First-principles data

- orthorhombic CoRuSi in #62, Mössbauer signal from 99Ru nuclei: r²SCAN EFG asymmetry parameter η at the Ru site 0.44